Calculated properties

Calculations on a film of a-Ti₀.₇Al₀.₃O₁.₃₅N₀.₃₄ on GaN with r2SCAN with hybrid band edges (remark: a learned potential made the glass) yield a valence-band offset (semiconductor minus the insulator) of 0.05 eV.
With r2SCAN with HSE06 band edges, we obtain for a-HfO₂ with a crystalline Pt metal gate, interfacial oxygen 4.5 nm⁻² (remark: a learned potential made the glass; doubtful) a barrier height Φ_Bp of 1.777 eV.
With r2SCAN with HSE06 band edges, we obtain for a-HfO₂ with a BiSi metal gate (remark: a learned potential made the glass; doubtful) a barrier height Φ_Bp of 3.681 eV.
With r2SCAN with hybrid band edges, we obtain for a film of a-SrTiO₃ on 4H-SiC (remark: a learned potential made the glass) a valence-band offset (semiconductor minus the insulator) of 2.592 eV.
Calculations on a-HfO₂ with an In₃Tc metal gate with r2SCAN with HSE06 band edges (remark: a learned potential made the glass; doubtful) yield a barrier height Φ_Bp of 3.996 eV.
With r2SCAN with HSE06 band edges, we obtain for a-HfO₂ with an Al₃Au metal gate (remark: a learned potential made the glass; doubtful) a barrier height Φ_Bp of 4.501 eV.
With r2SCAN with HSE06 band edges, we obtain for a-Al₂O₃ with a largely disordered IrSr metal gate (remark: a learned potential made the glass; doubtful) a barrier height Φ_Bp of 5.17 eV.
With r2SCAN+rVV10 with HSE06 band edges, we obtain for the ZrGe(010)/PbSe(100) interface (remark: this method failed a lab check: a barrier's change between two metals on one substrate) a barrier height Φ_Bp of 0.871 eV.
With r2SCAN with HSE06 band edges, we obtain for a-Al₂O₃ with a CdZr metal gate (remark: a learned potential made the glass; doubtful) a barrier height Φ_Bp of 4.558 eV.
With r2SCAN with HSE06 band edges, we obtain for a-HfSiO₄ with a Mg₃Ca metal gate (remark: a learned potential made the glass; doubtful) a barrier height Φ_Bp of 5.16 eV.
With r2SCAN with hybrid band edges, we obtain for a film of a-Nb₀.₈Si₀.₂O₂.₀₆N₀.₂₃ on GaN (remark: a learned potential made the glass) a valence-band offset (semiconductor minus the insulator) of 1.027 eV.
With r2SCAN with hybrid band edges, we obtain for a film of a-GaScO₃ on 4H-SiC (remark: a learned potential made the glass) a valence-band offset (semiconductor minus the insulator) of 2.142 eV.
Calculations on the HoAs(100)/PbF₂(110) interface with r2SCAN+rVV10 with HSE06 band edges (remark: this method failed a lab check: a barrier's change between two metals on one substrate; 4f levels left out) yield a barrier height Φ_Bp of 4.52 eV.
Calculations on monolayer PbI2 on Y(0001) with r2SCAN+rVV10 with HSE06 band edges (remark: the sheet didn't stay whole; this method failed a lab check: a barrier's change between two contacts, against spectra) yield a barrier height Φ_Bp of 0.983 eV.
Calculations on the Ni₂B(110)/PbS(100) interface, fit 2 with r2SCAN+rVV10 with HSE06 band edges (remark: this method failed a lab check: a barrier's change between two metals on one substrate) yield a barrier height Φ_Bp of 0.469 eV.
With r2SCAN with HSE06 band edges, we obtain for a-HfO₂ with a largely disordered PtTi metal gate (remark: a learned potential made the glass; doubtful) a barrier height Φ_Bp of 3.988 eV.